IrNiPt₂ (space group R3m)
functional: r²SCAN
elastic constant (C11): 468 GPa
elastic constant (C12): 196 GPa
elastic constant (C13): 172 GPa
elastic constant (C33): 388 GPa
elastic constant (C44): 81.0 GPa
elastic constant (C14): 19.9 GPa

N₂OSi₂, migration of the K interstitial, orthorhombic, charge state +1
functional: HSE06
remark: this method missed its lab check
migration barrier (along [0 0 1]): 0.90 eV

BCsH₄ (space group F4̄3m)
functional: r²SCAN
volume: 16.5 Å³/atom

Ni₃RhZr₄ (space group Pmm2)
functional: r²SCAN
bulk modulus: 152 GPa

Fe₆Ni₅Rh (space group Cmmm)
functional: r²SCAN
density: 8.78 g/cm³
energy above competing phases: 35 meV/atom
cohesive energy: 4.82 eV/atom
states at Fermi level: 0.70 per eV per atom

V4NiPt5 (space group P4/mmm)
functional: r2SCAN+SOC
spin magnetisation: 0.07 T

Au₃NiZn (space group Cmcm)
functional: r²SCAN
absorption of a small sphere in water (400 to 700 nm): 19 μm²/μm³
absorption of a small sphere in water (700 to 1350 nm): 5.1 μm²/μm³

SrScAu2 (space group Fm-3m)
functional: r²SCAN
unscreened plasma energy of free electrons: 5.84 eV
lowest plasmon: 8.74 eV
plasmonic quality −ε1/ε2 at 633 nm: 0.40
sunlight absorbed by an opaque piece: 38 %
daylight through a 10 nm film: 42 %
mean interband ε2 from 800 to 2500 nm: 13

Cu2BeGeSe4 (space group I-42m)
functional: r²SCAN
colour CIELAB (L*): 59
colour CIELAB (a*): -3
colour CIELAB (b*): 3
colour CIELAB (C*): 4

NbRu₂Y₂ (space group Fdd2)
functional: r²SCAN
volume: 21.4 Å³/atom

K₃O₉Os₂Tm (space group P3̄m1)
functional: HSE06
remark: 4f levels left out
calculated band gap: 0.00 eV

BrF₃Sr (space group P6̄m2)
functional: PBE0
calculated least direct gap: 4.87 eV
calculated band gap with spin-orbit coupling: 4.70 eV
density: 3.71 g/cm³
energy above competing phases: 79 meV/atom